Computed values

Q: What does r2SCAN give for Ca2ScAlSe5 (Cmc21)?
A: The largest shear thickness coupling k2 is 4.2 %, the largest clamped film e31f is 0.43 C/m² and the largest harvesting figure is 1.0 GPa.

Q: What does r²SCAN+rVV10 and r²SCAN give for SrCaMgP₂ (strontium calcium magnesium phosphide) (Cmc2₁, #36)?
A: The largest shear thickness coupling k2 is 12.1 %, the largest clamped film e31f is 1.04 C/m² and the largest harvesting figure is 7.2 GPa.